Computed values

r2SCAN+U shifted to the HSE06 gap gives YMg30CoO32 (P4/mmm, no. 123) a calculated absorption threshold measured from the band-gap energy of 1.56 eV, a photon energy hν at the 10 per micron onset of direct absorption of 6.29 eV, a direct absorption coefficient at 589 nm of 0.00 per μm and a photovoltaic efficiency limit of a 0.5 μm film from direct optical transitions of 0.2 %. r2SCAN+rVV10 shifted to the HSE06 gap predicts that Ca3TeS2 (Immm) has a calculated absorption threshold measured from the band-gap energy of 0.48 eV, a photon energy hν at the 10 per micron onset of direct absorption of 3.82 eV, a direct absorption coefficient at 589 nm of 0.00 per μm and a photovoltaic efficiency limit of a 0.5 μm film from direct optical transitions of 4.2 %. r2SCAN+rVV10 shifted to the HSE06 gap predicts that Cs3Sc2NpTe6 (C2/m) has a calculated absorption threshold measured from the band-gap energy of 0.26 eV, a photon energy hν at the 10 per micron onset of direct absorption of 2.19 eV, a direct absorption coefficient at 589 nm of 7.0 per μm and a photovoltaic efficiency limit of a 0.5 μm film from direct optical transitions of 23.8 %. r2SCAN+rVV10 shifted to the HSE06 gap gives K2CoTiS4 (Fddd, no. 70) a calculated absorption threshold measured from the band-gap energy of 0.00 eV, a photon energy hν at the 10 per micron onset of direct absorption of 2.99 eV, a direct absorption coefficient at 589 nm of 0.00 per μm and a photovoltaic efficiency limit of a 0.5 μm film from direct optical transitions of 8.1 %. r2SCAN+U shifted to the HSE06 gap predicts that Cd4CrPaO8 (R3m, no. 160) has a calculated absorption threshold measured from the band-gap energy of 0.08 eV, a photon energy hν at the 10 per micron onset of direct absorption of 2.93 eV, a direct absorption coefficient at 589 nm of 0.00 per μm and a photovoltaic efficiency limit of a 0.5 μm film from direct optical transitions of 14.0 %. r2SCAN+rVV10 shifted to the HSE06 gap predicts that Ba4GeBr4 (C2/m, no. 12) has a calculated absorption threshold measured from the band-gap energy of 0.10 eV, a photon energy hν at the 10 per micron onset of direct absorption of 1.70 eV, a direct absorption coefficient at 589 nm of 29 per μm and a photovoltaic efficiency limit of a 0.5 μm film from direct optical transitions of 27.6 %. r2SCAN shifted to the HSE06 gap gives BaSrTi2N4 (P4mm, no. 99) a calculated absorption threshold measured from the band-gap energy of 0.12 eV, a photon energy hν at the 10 per micron onset of direct absorption of 3.12 eV, a direct absorption coefficient at 589 nm of 7.9 per μm and a photovoltaic efficiency limit of a 0.5 μm film from direct optical transitions of 21.4 %. r2SCAN+rVV10 shifted to the HSE06 gap gives Pb2TbUS6 (R3, no. 146) (remark: 4f levels left out) a calculated absorption threshold measured from the band-gap energy of 0.29 eV, a photon energy hν at the 10 per micron onset of direct absorption of 2.68 eV, a direct absorption coefficient at 589 nm of 0.00 per μm and a photovoltaic efficiency limit of a 0.5 μm film from direct optical transitions of 11.5 %. r2SCAN+U shifted to the HSE06 gap gives CaFe2AmO6 (P21) a calculated absorption threshold measured from the band-gap energy of 0.05 eV, a photon energy hν at the 10 per micron onset of direct absorption of 2.53 eV, a direct absorption coefficient at 589 nm of 0.00 per μm and a photovoltaic efficiency limit of a 0.5 μm film from direct optical transitions of 16.8 %. r2SCAN shifted to the HSE06 gap predicts that Ac2CrTeO8 (P-1, no. 2) has a calculated absorption threshold measured from the band-gap energy of 0.02 eV, a photon energy hν at the 10 per micron onset of direct absorption of 3.52 eV, a direct absorption coefficient at 589 nm of 0.00 per μm and a photovoltaic efficiency limit of a 0.5 μm film from direct optical transitions of 6.6 %. r2SCAN shifted to the HSE06 gap gives CaGaSiH (P3m1) a calculated absorption threshold measured from the band-gap energy of 1.08 eV, a photon energy hν at the 10 per micron onset of direct absorption of 2.13 eV, a direct absorption coefficient at 589 nm of 9.4 per μm and a photovoltaic efficiency limit of a 0.5 μm film from direct optical transitions of 7.6 %. r2SCAN+rVV10 shifted to the HSE06 gap gives BaMn2Bi2 (I4/mmm, no. 139) a calculated absorption threshold measured from the band-gap energy of 0.36 eV, a photon energy hν at the 10 per micron onset of direct absorption of 1.44 eV, a direct absorption coefficient at 589 nm of 29 per μm and a photovoltaic efficiency limit of a 0.5 μm film from direct optical transitions of 17.3 %. r2SCAN shifted to the HSE06 gap gives GeIrSe (P2_1, no. 4) a calculated absorption threshold measured from the band-gap energy of 0.20 eV, a photon energy hν at the 10 per micron onset of direct absorption of 1.75 eV, a direct absorption coefficient at 589 nm of 17 per μm and a photovoltaic efficiency limit of a 0.5 μm film from direct optical transitions of 26.5 %. r2SCAN shifted to the HSE06 gap gives Sr2BeHfS5 (Cmc2_1, no. 36) a calculated absorption threshold measured from the band-gap energy of 0.79 eV, a photon energy hν at the 10 per micron onset of direct absorption of 3.63 eV, a direct absorption coefficient at 589 nm of 0.12 per μm and a photovoltaic efficiency limit of a 0.5 μm film from direct optical transitions of 9.6 %. r2SCAN shifted to the HSE06 gap gives CuCdGaS3 (Cm, no. 8) a calculated absorption threshold measured from the band-gap energy of 0.12 eV, a photon energy hν at the 10 per micron onset of direct absorption of 2.92 eV, a direct absorption coefficient at 589 nm of 4.5 per μm and a photovoltaic efficiency limit of a 0.5 μm film from direct optical transitions of 28.0 %. r2SCAN+rVV10 shifted to the HSE06 gap predicts that Eu3SnI8 (R-3m, no. 166) has a calculated absorption threshold measured from the band-gap energy of 0.70 eV, a photon energy hν at the 10 per micron onset of direct absorption of 4.93 eV, a direct absorption coefficient at 589 nm of 0.13 per μm and a photovoltaic efficiency limit of a 0.5 μm film from direct optical transitions of 8.1 %.